Computed values

Calculations on Sn$_{3}$ZnBa [I4mm] with r²SCAN with the coupling to phonons yield a Sommerfeld coefficient γ in r2SCAN of 6.20 mJ/(mol K²).